Simulation summary

When WNb2TiP4 [Pmm2] is calculated with HSE06, the unit-cell volume is 120.6 Å³ and the number of formula units Z is 1.
We ran PET-OMAD-S (machine-learned potential) on SnPdZr [P6_3/mmc] and found that its unit-cell volume (Z = 2) is 111.8 Å³ and its volume per atom is 18.64 Å³.
When AlGa2Sb3 [I-4m2] is calculated with r2SCAN, the unit-cell volume is 349.3 Å³, the number of atoms in the cell is 12 and the volume per atom is 29.11 Å³.
We ran r2SCAN+rVV10 on GaFeK2O4 [P1] and found that its unit-cell volume (Z = 2) is 242.6 Å³.
When Mn2Ti3Ge3 [P6_3/mcm] is calculated with r2SCAN, the unit-cell volume is 242.9 Å³ and the number of formula units Z is 2.
We ran r2SCAN+rVV10 on In3Mg2 [R-3m] and found that its unit-cell volume (hexagonal axes, 15 atoms) is 352.5 Å³.
We ran PET-MAD-S 1.6 (machine-learned potential) on La2NTeF [C2/m] and found that its unit-cell volume is 469.9 Å³, its number of atoms in the cell is 20 and its volume per atom is 23.49 Å³.
We ran MACE-MPA-0 (machine-learned potential) on GaIn2 [P-3m1] and found that its unit-cell volume (3 atoms) is 73.76 Å³ and its volume per atom is 24.59 Å³.